DFT results

GeSi3O8 (P2/m, No. 10) / DFT (PBEsol) / conventional cell volume 98.91 Å³ / number of formula units Z 1 / volume per atom 8.243 Å³
BaZnS2 (barium zinc sulfide) (P3121, No. 152) / HSEsol / conventional cell volume (12 atoms) 316.7 Å³ / volume per atom 26.39 Å³
AlIn3O4F4 (P3m1, No. 156) / DFT (LDA) / conventional cell volume 166.7 Å³ / number of formula units Z 1
MgAl4 intermetallic (P-1, No. 2) / DFT (PBEsol) / conventional cell volume (5 atoms) 86.43 Å³
Cd7S4Te3 (Imm2) / Stillinger-Weber (force field) / conventional cell volume 797.0 Å³ / number of formula units Z 2 / volume per atom 28.46 Å³
In3AsSb2 (Imm2, No. 44) / revPBE+D3(BJ) / conventional cell volume (12 atoms) 388.9 Å³
Mo3As (Pm-3n) / hybrid DFT (HSE06) / conventional cell volume 118.0 Å³ / number of formula units Z 2
Y3AlO6 (Cmc21) / r2SCAN+rVV10 / conventional cell volume 517.6 Å³ / number of formula units Z 4
Eu2CoIn8 intermetallic (P4/mmm, No. 123) / PBE+U / conventional cell volume 276.9 Å³ / number of formula units Z 1 / volume per atom 25.17 Å³
Cd4SeS3 (P-43m, No. 215) / DFT (LDA) / conventional cell volume 201.2 Å³ / number of formula units Z 1
InGa2Zn (P4/mmm) / OFR2 / conventional cell volume 77.05 Å³ / number of atoms in the cell 4
Hg4ZnSeTe4 (I-4m2, No. 119) / SOGGA / conventional cell volume (20 atoms) 632.5 Å³